Calculated properties

Q: What does r2SCAN with HSE06's shift give for amorphous In57Al30Zr13 oxide (remark: a learned potential made the glass)?
A: The optical constant n at 633 nm is 1.987.

Q: What does r2SCAN with HSE06's shift give for amorphous Sn38Zn33Ga29 oxide (remark: a learned potential made the glass)?
A: The optical constant n at 633 nm is 2.020.